r2SCAN run on tetragonal Sr2Cu3AlGe4 (P-4m2, No. 115) finished: volume-normalised absorption cross-section of a small spherical particle in water over 400–700 nm = 15 μm²/μm³, volume-normalised absorption cross-section of a small spherical particle in water over 700–1350 nm = 7.8 μm²/μm³
r²SCAN+D3(BJ) run on tetragonal YScAs2O8 (I-4m2, No. 119), neutral Y-on-Sc antisite (Y_Sc), 48-site supercell, all Δμ = 0 relative to the elemental phases finished: formation energy = -1.03 eV
HSE06 run on GaSiAsO6 (P312) finished: theoretical electronic band gap = 4.63 eV
r2SCAN run on trigonal Ti3Au4Al2 (P-3m1, No. 164) finished: reflectivity (450 nm) = 48 %, reflectivity (550 nm) = 50 %, reflectivity (633 nm) = 53 %, reflectivity (650 nm) = 54 %
r2SCAN run on orthorhombic Au3In (Pmmn, No. 59) finished: highest phonon frequency ω_max = 149 cm-1, average phonon wavenumber = 75 cm-1, Debye temperature from the first moment of the phonon density of states = 145 K, largest phonon band gap = 0 cm-1, zero-point energy = 14.0 meV/atom, constant-volume specific heat capacity at 298 K = 0.139 kJ/(kg K)
r2SCAN run on hexagonal SrPt2B (P6_222, No. 180) finished: bare Drude plasma energy = 2.90 eV, smallest principal Drude plasma energy ħω_p = 2.21 eV, lowest plasmon energy = 10.19 eV, −ε_1/ε_2 at 633 nm = 0.15, opaque-surface solar absorptance α_sol = 45 %, VLT (10 nm film) = 31 %
r²SCAN+rVV10 run on monoclinic BiInS (C2/m, No. 12), (4 0 -1) face, terminated by Bi over InS, from the bulk band edges finished: surface electron affinity χ = 4.29 eV
r2SCAN run on hexagonal Zr6CrBi2 (P-62m, No. 189) finished: plasma frequency ω_p = 2.44 eV, r.m.s. Fermi speed = 2.74 ×10⁵ m/s, ρ_0λ product = 24.4 ×10⁻¹⁶ Ω m², ħω_p,min = 1.70 eV, maximum plasma energy ħω_p = 3.47 eV, product of bulk resistivity and mean free path (ρ_0λ) along the optimal axis = 12.4 ×10⁻¹⁶ Ω m²
WC run on tetragonal TiTa2Nb5 (I4/mmm, No. 139) finished: density of states N(E) averaged over approximately E_F ± 0.2 eV = 1.613 states/eV per atom
r²SCAN+rVV10 run on Li2HgPuCl8 (P2/m) finished: m_h* at 8° from [101] = 1.1 mₑ, m_h* at 7° from [10−1] = 8.4 mₑ
HSE06 with independent particles run on orthorhombic TlPbMn2SeBr5 (Amm2, No. 38), wavelength: 193 finished: α at 193 nm based on the HSE06 electronic structure = 110.89 per μm, independent-particle optical dielectric constant from the HSE06 band structure = 5.04, Abbe number from the HSE06 band structure = 15.8
r2SCAN run on tetragonal DyRu2P2 (I4/mmm, No. 139) finished: plasma frequency ω_p = 4.35 eV, r.m.s. Fermi speed = 5.50 ×10⁵ m/s, ρ_0λ product = 15.8 ×10⁻¹⁶ Ω m², ħω_p,min = 3.76 eV, maximum plasma energy ħω_p = 5.35 eV, product of bulk resistivity and mean free path (ρ_0λ) along the optimal axis = 11.4 ×10⁻¹⁶ Ω m²
r²SCAN+rVV10 run on orthorhombic Ba2InZrS5 (Cmc2_1, No. 36) finished: electron occupation of the 3p subshell per sulfur atom = 5.0, S 3p-band center vs. E_F (occupied states) = -4.19 eV
PET-OMAD-S (machine-learned potential) run on trigonal GaAl2N3 (P-3m1, No. 164), under +3.6% shear between [0001] and [1-100] finished: average κ_L at 300 K = 16.02 W/mK, basal-plane (⊥ c) lattice thermal conductivity at T = 300 K = 16.72 W/mK, κ_L along the c axis at 300 K = 14.61 W/mK, mean phonon thermal conductivity κ_ph at 300 K, excluding phonon-isotope scattering = 16.12 W/mK
r2SCAN run on MgRuZn4 (Immm) finished: single-crystal elastic constant C44 = 61.2 GPa, single-crystal elastic constant C55 = 80.1 GPa, single-crystal elastic constant C66 = 59.3 GPa
PBEsol run on tetragonal NaLiTeO4 (I-4, No. 82) finished: theoretical electronic band gap = 2.81 eV
PBE0 run on Hg7InS6Cl5 (P-1), on the r2SCAN+rVV10 structure finished: theoretical electronic band gap = 3.18 eV [observed: Hg7InS6Cl5 (triclinic): band gap 2.54 eV]
HSE06 run on rhombohedral CaLaPTe (R3m, No. 160) finished: theoretical smallest direct gap = 2.05 eV, theoretical energy gap including spin-orbit interaction = 1.15 eV, theoretical lowest direct bandgap including spin-orbit interaction = 1.99 eV
r2SCAN run on alpha-Bi2Ti4O11 finished: maximum polar-mode LO frequency ω_LO = 957 cm-1
r²SCAN shifted to the HSE06 gap run on orthorhombic RhPTe (Pbca, No. 61) finished: theoretical absorption onset relative to the band gap = 0.42 eV, direct absorption edge (α = 10 μm⁻¹) = 1.73 eV, linear absorption coefficient (direct transitions, 589 nm) = 35 per μm, photovoltaic efficiency limit of a 0.5 μm film from direct optical transitions = 21.1 %
r²SCAN with HSE06 band edges run on Ba2LaBiO6 (C2/m), interstitial H (remark: further charges may be stable) finished: (+/−) charge transition level above the VBM = 2.85 eV, (+/−) charge transition level below the CBM = 0.65 eV
r²SCAN+rVV10 run on SrO2(001) on top of SrTiO3(100) finished: work of separation (WoS) = 0.595 J/m2, minimum interfacial distance = 2.46 Å, dipole potential step across the interface = -0.450 eV
HSE06+D3(BJ) run on orthorhombic TaNb2MoS8 (Pmm2, No. 25), neutral interstitial Nb (Nb_i), 24-site supercell, all Δμ = 0 relative to the elemental phases (remark: doubtful: it includes the strain energy of another functional's geometry) finished: formation energy = -3.22 eV
r2SCAN run on tetragonal LaCuOS (P4/nmm, No. 129) finished: E_above_hull = 0.0 meV/atom, crystal binding energy relative to isolated atoms = 5.67 eV per atom, mass per unit volume = 6.15 g/cc [observed: density 6.14 g/cm³ (measured density)]